First-principles data

According to HSE06, BiTaO4 (Pnna) has a calculated band gap of 4.53 eV. In the lab, BiTaO4 (phase not stated) shows a band gap of 2.7 eV.
At the PBE level, Au1 Bi1 Cu1 Sn1 (P2/m) ([010] axis strained by +1.6%, remaining dimensions unchanged) shows a calculated band gap of 0.00 eV.